Computed values

[r²SCAN] bismuth dioxide (BiO2) (C2/c, no. 15): volume of the unit cell = 343.0 Å³, number of atoms in the cell = 24, volume per atom = 14.29 Å³
[PET-OMat-S (machine-learned potential)] palladium metaarsenate (PdAs2O6) (P-31m, no. 162): volume of the unit cell = 99.95 Å³, number of formula units Z = 1
[r²SCAN] ZnHgSe2 (I-42d, no. 122): volume of the unit cell (16 atoms) = 413.5 Å³
[PET-OMat-S (machine-learned potential)] Al2Ru3W (P4/mmm, no. 123): volume of the unit cell (Z = 1) = 84.44 Å³